Computed values

DFT-HSE06 run on K2As3 [Fmmm] finished: computed minimum direct energy gap = 0.84 eV, computed Eg (with SOC) = 0.82 eV
r2SCAN0 run on GdAs [Fm-3m] finished: computed minimum direct energy gap = 1.40 eV
DFT-HSE06 run on La2Bi2Ti3O12 [I4/mmm] finished: computed minimum direct energy gap = 3.91 eV, calculated density = 7.16 g cm⁻³, formation energy ΔEcp relative to the most competing phases = 7 meV/atom
DFT-HSE06 run on IrNaCs₂F₆ [Fm3̄m] finished: computed minimum direct energy gap = 4.46 eV, computed Eg (with SOC) = 4.16 eV, computed smallest direct gap including spin–orbit coupling (SOC) = 4.16 eV